monoclinic La4InTe2Se (No. 10) was studied in r²SCAN+rVV10, where its states at the Fermi level equals 0.55 per eV per atom.